Computed values

Au2F8Ni [C2] by r2SCAN+U+rVV10 → Ni spin moment magnitude (with SOC) 1.74 Bohr magnetons
ClOSc [Pmmn], free-standing 2D crystal, 2 layers by r2SCAN+rVV10 → cleaving energy 0.21 J m⁻²